compound & symmetry & system & theory & remark & result \\
\hline
tetragonal CeAmV$_{2}$O$_{8}$ & I-4m2 & - & HSE06 hybrid DFT & - & maximum absolute site-projected moment within Am spheres 5.49 μB; maximum absolute site-projected moment within Ce spheres 0.94 μB \\
rhombohedral ordered In$_{0.5}$Ga$_{0.5}$N & R3m & neutral In-on-Ga antisite defect (In$_{\mathrm{Ga}}$), supercell size: 28 atoms, reference: pure elements & r2SCAN meta-GGA & - & formation energy 0.83 eV \\
hexagonal ScZr$_{5}$Al$_{3}$ & P6$_{3}$/mcm & - & r2SCAN meta-GGA & - & main component V$_{zz}$ of the EFG tensor at Sc 0.66 ×10²¹ V/m²; Sc quadrupolar asymmetry parameter η$_{Q}$ 0.00; magnitude of the Sc quadrupole coupling constant 3.52 MHz; highest NQR transition frequency for Sc 0.753 MHz; main component V$_{zz}$ of the EFG tensor at Al 0.59 ×10²¹ V/m²; Al quadrupolar asymmetry parameter η$_{Q}$ 0.85 \\
trigonal NaCuNpBr$_{6}$ & P-31c & - & r2SCAN+U+rVV10 & - & average Bader volume of Na 9.6 Å^3; average Bader volume of Cu 13.3 Å^3; average Bader volume of Np 19.5 Å^3; average Bader volume of Br 36.6 Å^3 \\
Ta2O5 & Cm & - & r2SCAN meta-GGA & - & density of states effective mass for electrons 4.8 m0; conduction-band effective DOS at room temperature 2.6e+20 cm⁻³; energy separation to the next conduction band 0.31 eV; m$_{h}$ 3.3 m0; DOS effective mass m*$_{DOS}$ (holes) 5.0 m0; effective valence band density of states (300 K) 2.8e+20 cm⁻³ \\
cubic ordered ZnTe$_{0.125}$Se$_{0.875}$ & F-43m & native Se interstitial (Se$_{\mathrm{i}}$), at the allowed chemical potentials that minimize its formation energy & r2SCAN with HSE06 band edges & - & formation energy with the Fermi level at midgap 2.71 eV \\
cubic K$_{4}$PbPu$_{3}$O$_{12}$ & Im-3m & - & r2SCAN meta-GGA & - & cell volume per atom 16.0 Å^3/atom \\
orthorhombic Y$_{2}$Pd$_{3}$Pt$_{3}$ & Pmmm & - & r2SCAN meta-GGA & - & Fermi-level DOS projected onto Y 4d orbitals (per eV per Y atom) 0.31; Fermi-level DOS projected onto Pd 4d orbitals (per eV per Pd atom) 0.41; Fermi-level DOS projected onto Pt 5d orbitals (per eV per Pt atom) 0.50 \\
BaSr3Pb2 & Pmc21 & - & HSE06 hybrid DFT & - & calculated E$_{g}$^dir 0.39 eV; calculated fundamental gap including spin–orbit effects 0.18 eV; calculated smallest direct gap including spin–orbit coupling (SOC) 0.18 eV \\
R-3m Sb$_{2}$Te$_{2}$Se(0001) with an Ibam Ba$_{2}$ZnSb$_{2}$(010) overlayer & - & - & r2SCAN+rVV10 & - & ideal work of separation 0.492 J/m2; smallest cross-interface atomic separation 3.51 Å; interface dipole -1.15 eV \\
monoclinic BaAl$_{3}$Ge$_{2}$ & C2/m & - & r2SCAN meta-GGA & - & number of electrons in occupied 5p states per Ba atom 5.9; occupied Ba 5p band center relative to the Fermi level -14.25 eV; number of electrons in occupied 3p states per Al atom 2.0; occupied Al 3p band center relative to the Fermi level -4.32 eV; number of electrons in occupied 4s states per Ge atom 1.4; occupied Ge 4s band center relative to the Fermi level -8.58 eV \\
MgO & Fm-3m & interstitial Li & a hydrogen-like model (on r2SCAN's band mass) & a hydrogen-like estimate & donor ionisation energy (E$_{C}$ − E$_{D}$) 0.05 eV; min(E$_{T}$ − E$_{V}$, E$_{C}$ − E$_{T}$) for the deepest defect level 0.05 eV \\
amorphous ZrO$_{2}$ covered by Pb$_{3}$Ir & - & - & r2SCAN meta-GGA & a learned potential made the glass; this method failed a lab check: effective work function on HfO₂ & gate electrode EWF 4.133 eV \\
orthorhombic Ca$_{3}$Ru$_{2}$Ga$_{9}$ & Immm & - & r2SCAN meta-GGA & - & number of electrons in occupied 4d states per Ru atom 7.6; occupied Ru 4d band center relative to the Fermi level -1.95 eV; number of electrons in occupied 4s states per Ga atom 1.1; occupied Ga 4s band center relative to the Fermi level -6.80 eV; number of electrons in occupied 4p states per Ga atom 2.3; occupied Ga 4p band center relative to the Fermi level -3.23 eV \\
monoclinic C$_{12}$H$_{12}$N$_{4}$S$_{2}$ & P2$_{1}$/c & - & r2SCAN+SOC & - & spin splitting of the valence band 0.00 meV; k-linear spin-splitting coefficient of the valence band 0.00 eV Å; conduction-band spin splitting Δ$_{c}$ 0.00 meV; conduction-band spin-splitting coefficient α 0.00 eV Å \\
R-3m CuRhO$_{2}$(01-12) with a Fm-3m Pt(100) overlayer & - & - & r2SCAN+rVV10 & this method failed a lab check: work of separation & ideal work of separation 2.50 J/m2 \\
hexagonal WSi$_{2}$ & - & Ir dopant on a W site (Ir$_{\mathrm{W}}$), 1 of 9 replaced & PET-OMat-S (machine-learned potential) & - & substitution energy E$_{sub}$ 1.16 eV \\
tetragonal BaNd$_{4}$Os$_{5}$Si$_{15}$ & I4 & (123) facet & r2SCAN meta-GGA & - & E$_{surf}$ 1.46 J/m2 \\
tetragonal Sc$_{6}$AlSn & P4/mmm & - & r2SCAN meta-GGA & - & length of lattice vector a 4.467 Å; c 8.940 Å; density 3.867 g/cm3; mean NN distance 3.124 Å; shortest Al–neighbor distance in the first coordination shell 3.113 Å; longest Al–neighbour distance in the first coordination sphere 3.159 Å \\
cubic ZnRh$_{2}$O$_{4}$ & Fd-3m & native Rh interstitial (Rh$_{\mathrm{i}}$), at the allowed chemical potentials that minimize its formation energy & r2SCAN with HSE06 band edges & further charges may be stable & E$_{f}$(q = +3, E$_{F}$ = E$_{VBM}$) 2.50 eV; E$_{f}$(q = +2, E$_{F}$ = E$_{VBM}$) 3.04 eV; E$_{f}$(q = +1, E$_{F}$ = E$_{VBM}$) 4.33 eV; E$_{f}$(q = 0, E$_{F}$ = E$_{VBM}$) 5.79 eV \\
orthorhombic PbCdSn$_{2}$Te$_{2}$Se$_{2}$ & Pmmm & - & HSE06 hybrid DFT & - & cell volume per atom 29.3 Å^3/atom \\
R-3 Y$_{6}$WO$_{12}$(10-11) with a R-3c CaCO$_{3}$(10-14) overlayer & - & - & r2SCAN+rVV10 & - & ideal work of separation 1.56 J/m2; smallest cross-interface atomic separation 2.22 Å; interface dipole -0.407 eV \\
triclinic C$_{13}$H$_{21}$BrMgO & P-1 & - & r2SCAN+rVV10 shifted to the HSE06 gap & - & n(589 nm) at 27° from the a axis 1.58; index of refraction at 51° to the b-axis for a wavelength of 589 nm 1.74; index of refraction at 589 nm for light polarized 43° from the c-axis 1.77 \\
hexagonal Cs$_{2}$S$_{2}$O$_{6}$ & P6$_{3}$mc & - & r2SCAN meta-GGA & - & constant-volume specific heat (Cv, 298 K) 0.417 J/g·K \\
Th2S3-type Ti$_{2}$O$_{3}$ & - & - & r2SCAN+U & - & constant-volume specific heat (Cv, 298 K) 0.638 J/g·K \\
Zr6TaIr5 & Cmmm & - & r2SCAN meta-GGA & - & bulk resistivity times mean free path along the axis where the product is largest 16.2 ×10⁻¹⁶ Ω m² \\
hexagonal Zr$_{6}$CoGa$_{2}$ & P-62m & - & r2SCAN meta-GGA & - & √⟨u²⟩ per Cartesian component for Zr at 0 K 0.039 Å; √⟨u²⟩ per Cartesian component for Co at 0 K 0.045 Å; √⟨u²⟩ per Cartesian component for Ga at 0 K 0.044 Å \\
forsterite (Mg$_{2}$SiO$_{4}$) & - & Mn dopant on a Mg site (Mn$_{\mathrm{Mg}}$), Wyckoff site 4c, atomic coordinates 0.22, 0.25, 0.49 & r2SCAN with HSE06 band edges & - & emission FWHM at room temperature for electron capture in charge state +1 0.87 eV \\
AgNO2 & Imm2 & holes & r2SCAN+SOC & The undoped crystal's own electrons and holes change the coefficient by 10 μV/K or more up to 10¹⁸ per cm³ at 900 K, and the second set's often at heavier doping and lower temperature too. Those values hang on the gap, and on giving electrons and holes the same relaxation time. r2SCAN usually makes a gap too narrow. HSE06 gives these bands a gap of 2.65 eV & highest power factor normalised by the relaxation time at room temperature 17 ×10¹⁰ W/(m K² s); highest power factor normalised by the relaxation time at 600 K 49 ×10¹⁰ W/(m K² s); highest power factor normalised by the relaxation time at 900 K 74 ×10¹⁰ W/(m K² s) \\
hexagonal InGaO$_{3}$ & - & +2.25% [0001]/[11-20] shear strain & r2SCAN meta-GGA & - & static dielectric constant κ 11.8 \\
LaZnF5 & C2/c & neutral F vacancy (site 1 of 3), 28-atom cell & r2SCAN meta-GGA & - & total spin moment m$_{s}$ of the cell 1 μB; maximum spin magnetic moment on a single atom 0.052 μB \\
orthorhombic Th$_{2}$S$_{3}$ & Pnma & - & r2SCAN meta-GGA & - & magnetisation μ$_{0M}$ 0.030 T; Fermi-level spin polarization -22 % \\